Simulation summary

At the r²SCAN level, orthorhombic Fe1 La1 W1 in #74 shows a unit cell volume (12 atoms) of 224.0 Å³ and a volume per atom of 18.67 Å³. According to PET-OMat-S (machine-learned potential), monoclinic Ge1 Si4 in #12 has a unit cell volume (20 atoms) of 419.6 Å³. According to GGA-PBEsol, PbSi2C2Sn in Imm2 has a unit cell volume (Z = 2) of 203.6 Å³. According to revPBE+D3, cubic Ga1 Hf1 Ni2 in #225 has a unit cell volume (Z = 4) of 216.2 Å³. At the GGA-PBE level, tetragonal Be1 Br4 Li2 in #121 shows a unit cell volume (Z = 2) of 381.9 Å³. At the MACE-MPA-0 (machine-learned potential) level, Cs3Li3As2 in R-3m shows a unit cell volume (hexagonal axes) of 833.5 Å³ and a number of formula units Z of 3. According to GGA-PBEsol, rhombohedral Ga1 H1 K1 Sb1 in #160 has a unit cell volume (hexagonal axes) of 299.9 Å³ and a number of formula units Z of 3. According to PET-OMat-S (machine-learned potential), rhombohedral Hg2 S1 Te1 in #166 has a unit cell volume (hexagonal axes) of 304.3 Å³ and a number of formula units Z of 3.